DFT results

GGA-PBEsol run on Ca3Sb2P (P-62m, #189) finished: volume of the conventional unit cell = 344.9 Å³, number of formula units Z = 2, volume per atom = 28.74 Å³
GGA-PBEsol run on TiIrPt2 (P4/mmm) finished: volume of the conventional unit cell (Z = 1) = 58.02 Å³
r2SCANh run on AgSbTe (C2/m, #12) finished: volume of the conventional unit cell (Z = 4) = 358.2 Å³
r²SCAN run on ZrRhGe (Pnma, #62) finished: volume of the conventional unit cell = 200.5 Å³, number of atoms in the cell = 12
vdW-DF-cx run on Tl2SbF5 (P4mm, #99) finished: volume of the conventional unit cell (8 atoms) = 194.3 Å³
r2SCAN+U run on NiVF4 (P2/c, #13) finished: volume of the conventional unit cell (12 atoms) = 139.0 Å³
r²SCAN run on wolframite InNbO4 finished: volume of the conventional unit cell = 145.1 Å³, number of atoms in the cell = 12
PET-MAD-S 1.6 (machine-learned potential) run on RbLiTa2O6 (Pmm2, #25) finished: volume of the conventional unit cell = 128.5 Å³, number of atoms in the cell = 10
r²SCAN run on Co3Ga3Ge (R3m, #160) finished: volume of the conventional unit cell (hexagonal axes) = 266.9 Å³, number of formula units Z = 3
r2SCAN+U run on Ni9O10 (P-1) finished: volume of the conventional unit cell (19 atoms) = 178.8 Å³
GGA-PBEsol run on TiNbO4 (Cmmm) finished: volume of the conventional unit cell (Z = 2) = 132.2 Å³, volume per atom = 11.02 Å³
BLYP run on Ba2CoWO6 (Fm-3m) finished: volume of the conventional unit cell = 565.2 Å³, number of formula units Z = 4
r²SCAN run on SrNiF4 (Cmc2_1, #36) finished: volume of the conventional unit cell (24 atoms) = 319.9 Å³
GGA-PBEsol run on Pb9Si7 (Cm, #8) finished: volume of the conventional unit cell (32 atoms) = 983.5 Å³
GGA-PBEsol run on TaAlN (P4/nmm, #129) finished: volume of the conventional unit cell = 77.89 Å³, number of atoms in the cell = 6
r²SCAN run on Heusler ScCu2Ga (Fm-3m, #225) finished: volume of the conventional unit cell = 230.6 Å³, number of atoms in the cell = 16